Calculated properties

Task: estimate the r²SCAN result for RbBa$_4$O$_4$ [I4/m, #87].
Answer: volume of the conventional unit cell (Z = 2) 450.4 Å³ and volume per atom 25.02 Å³